Computed values

With r²SCAN, we obtain for KSr₂BiF₈ [I4/mmm] an energy above hull of 9 meV/atom, a cohesive energy of 4.65 eV/atom, a density of 4.90 g/cm³ and a formation energy with spin-orbit coupling of -3.457 eV/atom.
Calculations on BaYCuTe₃ [Cmcm] with r²SCAN+rVV10 yield an energy above hull of 0.0 meV/atom, a cohesive energy of 4.52 eV/atom, a density of 6.03 g/cm³ and a formation energy with spin-orbit coupling of -1.473 eV/atom.
Calculations on C4H18Cl6Hg3N2O2S2 [P-1] with r²SCAN+rVV10 yield an energy above hull of 63 meV/atom, a cohesive energy of 3.39 eV/atom, a density of 3.63 g/cm³ and a formation energy with spin-orbit coupling of -0.568 eV/atom.
With r²SCAN, we obtain for K₃Mg₂PaO₆ [C2/m] an energy above hull of 86 meV/atom, a cohesive energy of 5.15 eV/atom, a density of 4.80 g/cm³ and a formation energy with spin-orbit coupling of -2.709 eV/atom.
Calculations on Ba2LaMoO6 [C2/m] with r²SCAN+U yield an energy above hull of 18 meV/atom and a density of 6.30 g/cm³.
With r²SCAN+rVV10, we obtain for C4H17N8O4PS2 [P-1] an energy above hull of 73 meV/atom, a cohesive energy of 4.15 eV/atom and a density of 1.69 g/cm³.
With r²SCAN+U, we obtain for Fe₂CrO₅ [Cmcm] an energy above hull of 82 meV/atom and a density of 4.55 g/cm³.
With r²SCAN+U, we obtain for RbFePaO₄ [Imma] an energy above hull of 229 meV/atom, a density of 6.21 g/cm³ and a formation energy with spin-orbit coupling of -2.657 eV/atom.
With r²SCAN+rVV10, we obtain for GeTe (germanium(II) telluride) [Pnma] an energy above hull of 57 meV/atom, a cohesive energy of 3.29 eV/atom, a density of 5.87 g/cm³ and a formation energy with spin-orbit coupling of -0.005 eV/atom. Measurements on GeTe (R3m) find a cohesive energy of 589 kJ/mol (heats of formation) and a formation enthalpy of -7.8 kcal/mol, or -0.169 eV/atom (298 K). Measurements on GeTe (rhombohedral, low-temperature, R3m) find a density of 6.29 g/cm³ (x-ray density).
Calculations on NaWF₆ [P-1] with r²SCAN+U+rVV10 yield an energy above hull of 0.0 meV/atom and a density of 4.78 g/cm³.
With r²SCAN, we obtain for PbNb₂O₆ (lead niobate) [R3] an energy above hull of 0.0 meV/atom, a cohesive energy of 6.24 eV/atom, a density of 6.57 g/cm³ and a formation energy with spin-orbit coupling of -2.568 eV/atom. As measured, PbNb2O6 (changbaiite, R3m) has a density of 6.48 g/cm³.
Calculations on La2MgZrO6 [P21/c] with r²SCAN yield an energy above hull of 4 meV/atom, a cohesive energy of 6.83 eV/atom and a density of 6.13 g/cm³.
Calculations on Na4AgF5 [Immm] with r²SCAN yield an energy above hull of 15 meV/atom, a cohesive energy of 3.74 eV/atom and a density of 3.83 g/cm³.
Calculations on KAgIrF₆ [P312] with r²SCAN yield an energy above hull of 24 meV/atom, a cohesive energy of 3.72 eV/atom, a density of 4.74 g/cm³ and a formation energy with spin-orbit coupling of -1.960 eV/atom.
Calculations on Na₆CuF₈ [I4/mmm] with r²SCAN yield an energy above hull of 14 meV/atom, a cohesive energy of 3.89 eV/atom and a density of 3.06 g/cm³.
With r²SCAN, we obtain for ThPaSi₂O₈ [I-4m2] an energy above hull of 8 meV/atom, a cohesive energy of 7.22 eV/atom, a density of 6.75 g/cm³ and a formation energy with spin-orbit coupling of -3.519 eV/atom.